Q: What does r2SCAN give for Ta2Se (P4/nmm)?
A: The unit cell volume (6 atoms) is 117.1 Å³.

Q: What does r2SCAN+D3(BJ) give for WReS2Te2 (Cm)?
A: The unit cell volume is 517.8 Å³ and the number of formula units Z is 4.

Task: estimate the r2SCAN+rVV10 result for SnNbSe4 (P312).
Answer: unit cell volume (Z = 12) 1781 Å³

Task: estimate the PBE result for Zn5Se2Te3 (Cm).
Answer: unit cell volume 540.8 Å³, number of formula units Z 2 and volume per atom 27.04 Å³

Task: estimate the HSE06 result for PbCd2ZnSe4 (Pm).
Answer: cell volume 231.9 Å³, number of atoms in the cell 8 and volume per atom 28.99 Å³

Q: What does PBE give for Ti6FeSb2 (Fm-3m)?
A: The volume of the unit cell is 640.4 Å³ and the number of formula units Z is 4.

Task: estimate the GFN1-xTB (tight binding) result for WMoS2Se2 (P3m1) (remark: doubtful: it relaxed to a cell whose proportions differ from the given one's by over 8%).
Answer: unit cell volume 218.3 Å³ and number of formula units Z 2

Q: What does PBEsol give for TaNb5Ga2N2 (Amm2)?
A: The unit-cell volume is 284.3 Å³ and the number of formula units Z is 2.

Q: What does MACE-MPA-0 (machine-learned potential) give for zinc oxide (P42/mnm)?
A: The cell volume (Z = 4) is 104.3 Å³.

Q: What does HSE06+D3(BJ) give for Ga3Al3TeSe2S3 (P31m)?
A: The unit cell volume (12 atoms) is 278.5 Å³ and the volume per atom is 23.21 Å³.

Q: What does r2SCAN+SOC give for W3Sn (Pm-3n)?
A: The unit cell volume is 133.6 Å³ and the number of formula units Z is 2.

Task: estimate the PBEsol result for ordered In0.6Al0.4P (I-4m2) (remark: doubtful: it relaxed to a cell whose proportions differ from the given one's by over 8%).
Answer: unit-cell volume 465.8 Å³ and number of atoms in the cell 20

Q: What does r2SCAN give for Mo2RuRh3Si2 (I4mm)?
A: The volume of the conventional unit cell (Z = 2) is 215.7 Å³ and the volume per atom is 13.48 Å³.

Task: estimate the HSE06 result for tetragonal copper cadmium germanium selenide.
Answer: unit cell volume (Z = 2) 374.1 Å³ and volume per atom 23.38 Å³

Q: What does PET-MAD-S 1.6 (machine-learned potential) give for ordered BaZr0.5Ti0.5O3 (P4/mmm)?
A: The unit-cell volume is 138.2 Å³ and the number of atoms in the cell is 10.

Task: estimate the PBEsol result for barium metatantalate (C2/m).
Answer: volume of the unit cell 279.0 Å³, number of formula units Z 2 and volume per atom 15.50 Å³

Task: estimate the LDA result for RbTaOBr4 (C2).
Answer: unit cell volume (Z = 2) 361.6 Å³ and volume per atom 25.83 Å³

Q: What does PET-OMAD-S (machine-learned potential) give for TaRh (Pmma)?
A: The cell volume V (Z = 6) is 184.6 Å³.

Task: estimate the r2SCAN result for Sr9O8S (P-3m1).
Answer: volume of the unit cell (Z = 1) 326.7 Å³

Q: What does rVV10 give for BiSbP2S2 (P1)?
A: The unit cell volume (6 atoms) is 164.4 Å³ and the volume per atom is 27.40 Å³.

Q: What does PBEsol give for Cd2SSe (C2/m)?
A: The conventional cell volume is 335.3 Å³, the number of formula units Z is 4 and the volume per atom is 20.96 Å³.

Q: What does PBEsol give for Ga5AlN4As2 (P3m1)?
A: The unit cell volume is 176.1 Å³, the number of formula units Z is 1 and the volume per atom is 14.67 Å³.

Q: What does r2SCAN give for Ga4AlSb3As2 (Imm2)?
A: The unit-cell volume is 528.7 Å³, the number of formula units Z is 2 and the volume per atom is 26.43 Å³.

Q: What does r2SCAN-L give for praseodymium hexaboride (Pm-3m)?
A: The volume of the conventional unit cell is 70.91 Å³, the number of atoms in the cell is 7 and the volume per atom is 10.13 Å³.

Q: What does PBEsol give for CoNiRu (Imm2)?
A: The unit cell volume is 67.31 Å³ and the number of atoms in the cell is 6.

Q: What does r2SCAN+rVV10 give for KPS3 (R3c)?
A: The volume of the unit cell (hexagonal axes, 30 atoms) is 830.4 Å³ and the volume per atom is 27.68 Å³.

Q: What does PBEsol give for In2GaPAs2 (P-4m2)?
A: The unit cell volume (12 atoms) is 304.0 Å³ and the volume per atom is 25.34 Å³.

Task: estimate the PET-OMAD-S (machine-learned potential) result for CdSc2Se4 (I-4).
Answer: cell volume V 403.1 Å³, number of atoms in the cell 14 and volume per atom 28.79 Å³

Q: What does r2SCAN give for TlGaSe2 (I4/mcm)?
A: The unit cell volume (Z = 4) is 423.7 Å³ and the volume per atom is 26.48 Å³.

Task: estimate the r2SCAN result for PbSn4Te5 (C2/m).
Answer: volume of the conventional unit cell (Z = 2) 657.1 Å³

Task: estimate the SOGGA11 result for Nb6Mo5Al (Immm).
Answer: cell volume 397.1 Å³ and number of atoms in the cell 24

Task: estimate the rev-vdW-DF2 result for ScICl (P1).
Answer: volume of the unit cell (12 atoms) 341.5 Å³ and volume per atom 28.46 Å³